Simulation summary

At the r2SCAN+U level, α-nickel(II) molybdate (for T = 600 K) shows a κ_lat of 2.7 W m-1 K-1, a κ_lat without phonon-isotope scattering of 2.7 W m-1 K-1, a phonon thermal conductivity κph in grains of size 100 nm of 2.2 W m-1 K-1, a phonon thermal diffusivity Dph of 0.88 mm²/s, a constant-volume volumetric heat capacity ρc_v of 3.06 MJ/(m³ K) and an anharmonic phonon linewidth as a percentage of phonon frequency (weighted by heat capacity) of 4.6.

At the r²SCAN level, shandite-type Co3InSnS2 (for T = 300 K) shows a lattice thermal conductivity κL in the a direction of 5.8 W m-1 K-1, a b-direction phonon thermal conductivity kph of 5.8 W m-1 K-1 and a κL,c of 3.4 W m-1 K-1.

According to r²SCAN, dicalcium diborate (Ca2B2O5) (P2_12_12_1) (for T = 300 K) has a κ_lat of 3.4 W m-1 K-1, a κ_lat without phonon-isotope scattering of 3.4 W m-1 K-1, a phonon thermal conductivity κph in grains of size 100 nm of 2.7 W m-1 K-1, a phonon thermal diffusivity Dph of 1.5 mm²/s, a constant-volume volumetric heat capacity ρc_v of 2.22 MJ/(m³ K) and an anharmonic phonon linewidth as a percentage of phonon frequency (weighted by heat capacity) of 2.2.

According to r²SCAN, the silver phosphide Ag3P11 (Cm) (for T = 600 K) has a lattice thermal conductivity κL in the a direction of 1.3 W m-1 K-1, a b-direction phonon thermal conductivity kph of 1.1 W m-1 K-1 and a κL,c of 0.93 W m-1 K-1.

According to r²SCAN, anhydrite (anhydrous calcium sulfate) (Cmcm) (for T = 600 K) has a b-direction phonon thermal conductivity kph of 2.9 W m-1 K-1.

At the r2SCAN+U level, CoTiTeO6 (P-31c) (for T = 300 K) shows a κ_lat of 6.6 W m-1 K-1, a κ_lat without phonon-isotope scattering of 6.6 W m-1 K-1, a phonon thermal conductivity κph in grains of size 100 nm of 4.5 W m-1 K-1, a phonon thermal diffusivity Dph of 2.4 mm²/s, a constant-volume volumetric heat capacity ρc_v of 2.72 MJ/(m³ K) and an anharmonic phonon linewidth as a percentage of phonon frequency (weighted by heat capacity) of 1.9.

At the r²SCAN level, PbZr3O4F6 (Fm-3m) (at 300 K) shows a κ_lat of 2.7 W m-1 K-1, a κ_lat without phonon-isotope scattering of 2.7 W m-1 K-1, a phonon thermal conductivity κph in grains of size 100 nm of 2.4 W m-1 K-1, a phonon thermal diffusivity Dph of 0.94 mm²/s, a constant-volume volumetric heat capacity ρc_v of 2.86 MJ/(m³ K) and an anharmonic phonon linewidth as a percentage of phonon frequency (weighted by heat capacity) of 2.3.

At the r²SCAN level, the magnesium tin oxide Mg2Sn3O8 (C2/m) (for T = 300 K) shows a lattice thermal conductivity κL in the a direction of 8.6 W m-1 K-1, a b-direction phonon thermal conductivity kph of 12 W m-1 K-1 and a κL,c of 17 W m-1 K-1.

At the r²SCAN level, Zn3B7O13F boracite (for T = 300 K) shows a κ_lat of 5.4 W m-1 K-1, a κ_lat without phonon-isotope scattering of 5.5 W m-1 K-1, a phonon thermal conductivity κph in grains of size 100 nm of 3.4 W m-1 K-1, a phonon thermal diffusivity Dph of 2.2 mm²/s, a constant-volume volumetric heat capacity ρc_v of 2.47 MJ/(m³ K) and an anharmonic phonon linewidth as a percentage of phonon frequency (weighted by heat capacity) of 1.6.

According to r²SCAN, the calcium magnesium oxide Ca2MgO3 (P-3m1) (for T = 600 K) has a lattice thermal conductivity κL in the a direction of 4.8 W m-1 K-1, a b-direction phonon thermal conductivity kph of 4.8 W m-1 K-1 and a κL,c of 5.7 W m-1 K-1.

According to r2SCAN+rVV10, La2TeS2 (Immm) (for T = 300 K) has a κ_lat of 3.2 W m-1 K-1, a κ_lat without phonon-isotope scattering of 3.2 W m-1 K-1, a phonon thermal conductivity κph in grains of size 100 nm of 2.3 W m-1 K-1, a phonon thermal diffusivity Dph of 2.9 mm²/s, a constant-volume volumetric heat capacity ρc_v of 1.10 MJ/(m³ K) and an anharmonic phonon linewidth as a percentage of phonon frequency (weighted by heat capacity) of 6.7.

At the r²SCAN level, AgGeTeO6 (C2/c) (for T = 300 K) shows a κ_lat of 10 W m-1 K-1, a κ_lat without phonon-isotope scattering of 10 W m-1 K-1, a phonon thermal conductivity κph in grains of size 100 nm of 6.2 W m-1 K-1, a phonon thermal diffusivity Dph of 3.9 mm²/s, a constant-volume volumetric heat capacity ρc_v of 2.53 MJ/(m³ K) and an anharmonic phonon linewidth as a percentage of phonon frequency (weighted by heat capacity) of 1.1.

According to r²SCAN, Sc5Si3 (P63/mcm) (at 600 K) (remark: metallic, and in good metals electrons carry most of the heat; by r2SCAN, their part is 7.9 W/(m K) at 300 K; the lattice part leaves out scattering by electrons, so may be too high) has a κ_lat of 3.2 W m-1 K-1, a κ_lat without phonon-isotope scattering of 3.2 W m-1 K-1, a phonon thermal conductivity κph in grains of size 100 nm of 2.6 W m-1 K-1, a phonon thermal diffusivity Dph of 1.6 mm²/s, a constant-volume volumetric heat capacity ρc_v of 2.05 MJ/(m³ K) and an anharmonic phonon linewidth as a percentage of phonon frequency (weighted by heat capacity) of 2.9.

According to r2SCAN+U, HfV2F8 (C2/m) (at 600 K) has a κ_lat of 2.5 W m-1 K-1, a κ_lat without phonon-isotope scattering of 2.5 W m-1 K-1, a phonon thermal conductivity κph in grains of size 100 nm of 2.2 W m-1 K-1, a phonon thermal diffusivity Dph of 0.84 mm²/s, a constant-volume volumetric heat capacity ρc_v of 2.99 MJ/(m³ K) and an anharmonic phonon linewidth as a percentage of phonon frequency (weighted by heat capacity) of 6.8.

According to r2SCAN+rVV10, ordered Ba0.8Sr0.2Te (R-3m) (for T = 300 K) has a lattice thermal conductivity κL in the a direction of 6.1 W m-1 K-1, a b-direction phonon thermal conductivity kph of 6.1 W m-1 K-1 and a κL,c of 6.0 W m-1 K-1.

According to r²SCAN, B19 MoPt (for T = 600 K) (remark: metallic, and in good metals electrons carry most of the heat; by r2SCAN, their part is 41 W/(m K) at 300 K; the lattice part leaves out scattering by electrons, so may be too high) has a κ_lat of 7.5 W m-1 K-1, a κ_lat without phonon-isotope scattering of 7.9 W m-1 K-1, a phonon thermal conductivity κph in grains of size 100 nm of 6.2 W m-1 K-1, a phonon thermal diffusivity Dph of 2.8 mm²/s, a constant-volume volumetric heat capacity ρc_v of 2.70 MJ/(m³ K) and an anharmonic phonon linewidth as a percentage of phonon frequency (weighted by heat capacity) of 1.1.